Computed values

crystal & space group & system & method & remark & result \\
\hline
CaCd5Se6 & C2/m & - & PET-OMat-S (machine-learned potential) & - & bulk modulus B_0 53 GPa \\
CsSr2UO5 & Immm & - & r2SCAN+U & - & m_e* 2.00 m_e \\
Ca3MgO4 & Pmmm & electrons & r2SCAN with spin–orbit coupling & - & S (900 K, doping 1e+18 cm⁻³) -652 uV/K; S (900 K, doping 1e+19 cm⁻³) -455 uV/K; S (900 K, doping 1e+20 cm⁻³) -266 uV/K; S (900 K, doping 1e+21 cm⁻³) -117 uV/K \\
WPt12Ga3 & P4/mmm & - & r²SCAN & - & bulk modulus B_0 242 GPa \\
bcc tungsten(110)/tantalum diboride (10-11) stack & - & - & r2SCAN+rVV10 & - & work per unit area to separate the interface into two free surfaces 4.66 J/m^2; shortest interatomic distance across the interface 2.32 Å; ΔΦ (W relative to TaB2) 0.618 eV \\
amorphous La0.6Ta0.4O1.38N0.35 on GaN & - & - & r2SCAN with hybrid band edges & a learned potential made the glass & VBO (GaN relative to La0.6Ta0.4O1.38N0.35) -0.079 eV \\
aluminum nitride (000-1)/TiAl2 interface & - & - & r²SCAN & - & interfacial energy γ 1.76 J/m^2 \\
TaNb2Mo8 & C2/m & - & r²SCAN & - & mass density 10.57 g/cc; avg. NN distance r_NN 2.735 Å; length of lattice vector a 16.27 Å; length of lattice vector b 3.186 Å; c-axis lattice parameter 7.126 Å; angle between the a and c axes of the conventional cell 105.2 degrees \\